Computed values

We ran r²SCAN on Ba2Pt2In3Sn (Cm) and found that its number of 5p electrons per indium atom in filled states is 2.3, its centroid of the occupied In 5p PDOS (EF = 0) is -2.68 eV, its number of 5s electrons per tin atom in filled states is 1.5, its centroid of the occupied Sn 5s PDOS (EF = 0) is -7.35 eV, its number of 5p electrons per tin atom in filled states is 3.0 and its centroid of the occupied Sn 5p PDOS (EF = 0) is -2.81 eV.

When BiRhS (bismuth rhodium sulfide) (P213) is calculated with r²SCAN, the number of 3p electrons per sulfur atom in filled states is 4.5 and the centroid of the occupied S 3p PDOS (E_VBM = 0) is -3.97 eV.

When the La-Pd-Zn-Al compound La2Pd3ZnAl4 (P-4m2) is calculated with r²SCAN, the number of 5d electrons per lanthanum atom in filled states is 2.2, the centroid of the occupied La 5d PDOS (EF = 0) is -2.16 eV, the number of 4f electrons per lanthanum atom in filled states is 0.1, the centroid of the occupied La 4f PDOS (EF = 0) is -1.68 eV, the number of 4d electrons per palladium atom in filled states is 9.3 and the centroid of the occupied Pd 4d PDOS (EF = 0) is -3.57 eV.

When the V-W-Mo compound V4W3Mo4 (I4/mmm) is calculated with r²SCAN, the number of 3d electrons per vanadium atom in filled states is 3.9, the centroid of the occupied V 3d PDOS (EF = 0) is -1.58 eV, the number of 5d electrons per tungsten atom in filled states is 4.9, the centroid of the occupied W 5d PDOS (EF = 0) is -2.61 eV, the number of 4d electrons per molybdenum atom in filled states is 5.3 and the centroid of the occupied Mo 4d PDOS (EF = 0) is -2.45 eV.

We ran r2SCAN+U on Mg30CoSnO32 (magnesium cobalt tin oxide) (P4/mmm) and found that its number of 2p electrons per oxygen atom in filled states is 5.5 and its centroid of the occupied O 2p PDOS (E_VBM = 0) is -5.23 eV.

When Ba2Cu2ZrSe5 (barium copper zirconium selenide) (C2/m) is calculated with r2SCAN+rVV10, the number of 5p electrons per barium atom in filled states is 6.0, the centroid of the occupied Ba 5p PDOS (E_VBM = 0) is -13.24 eV, the number of 3d electrons per copper atom in filled states is 9.7, the centroid of the occupied Cu 3d PDOS (E_VBM = 0) is -2.34 eV, the number of 4d electrons per zirconium atom in filled states is 2.7 and the number of 4p electrons per selenium atom in filled states is 5.0.

We ran r²SCAN on the Ti-W-Zn compound TiWZn (P4/nmm) and found that its number of 3d electrons per titanium atom in filled states is 3.0, its centroid of the occupied Ti 3d PDOS (EF = 0) is -1.96 eV, its number of 5d electrons per tungsten atom in filled states is 5.0, its centroid of the occupied W 5d PDOS (EF = 0) is -2.72 eV, its number of 3d electrons per zinc atom in filled states is 10 and its centroid of the occupied Zn 3d PDOS (EF = 0) is -7.87 eV.

When LaNi9Si2 (lanthanum nickel silicide) (I41/amd) is calculated with r²SCAN, the number of 3p electrons per silicon atom in filled states is 3.1 and the centroid of the occupied Si 3p PDOS (EF = 0) is -4.75 eV.

When Sc7BBr12 (R-3) is calculated with r2SCAN+rVV10, the number of 3d electrons per scandium atom in filled states is 1.7, the centroid of the occupied Sc 3d PDOS (E_VBM = 0) is -3.03 eV, the number of 2p electrons per boron atom in filled states is 2.8, the centroid of the occupied B 2p PDOS (E_VBM = 0) is -1.94 eV, the number of 4p electrons per bromine atom in filled states is 5.4 and the centroid of the occupied Br 4p PDOS (E_VBM = 0) is -5.08 eV.

We ran r2SCAN+rVV10 on SbClF10 (Pbcm) and found that its number of 5s electrons per antimony atom in filled states is 0.6, its centroid of the occupied Sb 5s PDOS (E_VBM = 0) is -6.49 eV, its number of 5p electrons per antimony atom in filled states is 0.8, its centroid of the occupied Sb 5p PDOS (E_VBM = 0) is -3.27 eV, its number of 3p electrons per chlorine atom in filled states is 2.3 and its centroid of the occupied Cl 3p PDOS (E_VBM = 0) is -8.49 eV.

We ran r²SCAN on Ba3La2Ti2Nb2O15 (P-3m1) and found that its number of 3d electrons per titanium atom in filled states is 2.0, its centroid of the occupied Ti 3d PDOS (E_VBM = 0) is -2.99 eV, its number of 4d electrons per niobium atom in filled states is 2.6, its centroid of the occupied Nb 4d PDOS (E_VBM = 0) is -3.48 eV, its number of 2p electrons per oxygen atom in filled states is 5.0 and its centroid of the occupied O 2p PDOS (E_VBM = 0) is -1.99 eV.

We ran r²SCAN on the Zr-Ru-Cu compound Zr4Ru3Cu (Pmmm) and found that its number of 4d electrons per zirconium atom in filled states is 3.0, its centroid of the occupied Zr 4d PDOS (EF = 0) is -2.62 eV, its number of 4d electrons per ruthenium atom in filled states is 7.4, its centroid of the occupied Ru 4d PDOS (EF = 0) is -2.67 eV, its number of 3d electrons per copper atom in filled states is 9.7 and its centroid of the occupied Cu 3d PDOS (EF = 0) is -3.32 eV.

When La3NiAl2O9 (lanthanum nickel aluminum oxide) (P-3m1) is calculated with r2SCAN+U, the number of 5d electrons per lanthanum atom in filled states is 1.1, the centroid of the occupied La 5d PDOS (EF = 0) is -3.43 eV, the number of 4f electrons per lanthanum atom in filled states is 0.2, the centroid of the occupied La 4f PDOS (EF = 0) is -2.41 eV, the number of 3d electrons per nickel atom in filled states is 8.0 and the centroid of the occupied Ni 3d PDOS (EF = 0) is -3.67 eV.

We ran r²SCAN on Sc4AsSe2S (P2/m) and found that its number of 4p electrons per selenium atom in filled states is 4.8, its centroid of the occupied Se 4p PDOS (EF = 0) is -4.89 eV, its number of 3p electrons per sulfur atom in filled states is 4.8 and its centroid of the occupied S 3p PDOS (EF = 0) is -5.72 eV.

We ran r²SCAN on BaCaCuGe3 (barium calcium copper germanide) (Fmmm) and found that its number of 4p electrons per germanium atom in filled states is 3.4 and its centroid of the occupied Ge 4p PDOS (EF = 0) is -2.77 eV.

We ran r2SCAN+rVV10 on C8H19AlCl2N2 (P21) and found that its number of 2p electrons per carbon atom in filled states is 3.0, its centroid of the occupied C 2p PDOS (E_VBM = 0) is -5.40 eV, its number of 3p electrons per chlorine atom in filled states is 5.5 and its centroid of the occupied Cl 3p PDOS (E_VBM = 0) is -3.35 eV.